{"compound": "CrTa2S6", "space_group": "C2/m, no. 12", "method": "HSE06+D3(BJ)", "theoretical band-gap energy [eV]": 0.00}
{"compound": "BeLi2O2", "space_group": "Ibam, no. 72", "method": "HSE06 hybrid DFT", "theoretical band-gap energy [eV]": 7.54}